Calculations on Li4GdUO6 in C2, No. 5 with r2SCAN+U yield a net spin moment of 0.0 μ_B/atom. Calculations on Fe4Pt5Ni4 in I4/m, No. 87 with r²SCAN yield a net spin moment of 1.4 μ_B/atom. With SOGGA, we obtain for Nd2Co2Al in Immm, No. 71 (at 5 gigapascals) (remark: doubtful) a net spin moment of 1.2 μ_B/atom. Calculations on Sc5Zr in Cm, No. 8 with r²SCAN yield a net spin moment of 0.4 μ_B/atom. With r²SCAN, we obtain for V2InC in P6_3/mmc, No. 194 a net spin moment of 0.0 μ_B/atom. Calculations on Rb2CuCl4 in Cmce with revPBE+D3 (remark: in its own antiferromagnetic order) yield a net spin moment of 0.0 μ_B/atom. Calculations on RbYTe2 in R-3m, No. 166 with r2SCAN+rVV10 yield a net spin moment of 0.0 μ_B/atom. With r²SCAN, we obtain for KSnF3 in P213 a net spin moment of 0.0 μ_B/atom. Calculations on L12 TaRh3 in Pm-3m with LAK yield a net spin moment of 0.0 μ_B/atom. With r²SCAN, we obtain for Rh12GaB6 in Im-3, No. 204 a net spin moment of 0.1 μ_B/atom. Calculations on RbCeTe4 in P4/nbm, No. 125 with r2SCAN+rVV10 yield a net spin moment of 0.0 μ_B/atom. With r²SCAN, we obtain for FeCo4Ni8 in C2/m, No. 12 a net spin moment of 1.2 μ_B/atom.